formula	symmetry	functional	result
Ti$_{4}$STe$_{7}$	Pm, no. 6	rev-vdW-DF2	unit-cell volume 312.1 Å³; number of formula units Z 1; volume per atom 26.01 Å³
Na2ScTe2F	Cmmm	WC	unit-cell volume 299.7 Å³; number of formula units Z 2; volume per atom 24.98 Å³
Hf3Nb2	P3m1	MACE-MPA-0 (machine-learned potential)	unit-cell volume (10 atoms) 206.9 Å³; volume per atom 20.69 Å³
LiSnF3	P63mc	HSE06+D3	unit-cell volume 134.0 Å³; number of formula units Z 2; volume per atom 13.40 Å³
Cu$_{4}$WO$_{5}$	I$\bar{4}$, no. 82	r2SCAN+rVV10	unit-cell volume (20 atoms) 267.4 Å³
TaW7	Immm	GFN1-xTB (tight binding)	unit-cell volume 266.7 Å³; number of atoms in the cell 16; volume per atom 16.67 Å³
Y$_{4}$Pt$_{3}$Hg	Pm, no. 6	DFT (r2SCAN)	unit-cell volume (Z = 1) 184.0 Å³
MgAl$_{2}$H$_{8}$	C2/m, no. 12	DFT (r2SCAN)	unit-cell volume 210.5 Å³; number of formula units Z 2; volume per atom 9.570 Å³
Ru$_{2}$ZnAl$_{3}$	Cmmm, no. 65	vdW-DF-C09	unit-cell volume 163.9 Å³; number of atoms in the cell 12
Gd$_{2}$Os$_{3}$Ir$_{6}$B$_{6}$	P6/mmm, no. 191	DFT (r2SCAN)	unit-cell volume (17 atoms) 235.4 Å³
IrRhZnAl	F$\bar{4}$3m, no. 216	DFT (PBEsol)	unit-cell volume 211.6 Å³; number of atoms in the cell 16; volume per atom 13.23 Å³
Ti$_{4}$ZrV$_{3}$Ge$_{4}$	I$\bar{4}$2m, no. 121	PET-MAD-S 1.6 (machine-learned potential)	unit-cell volume (Z = 2) 381.9 Å³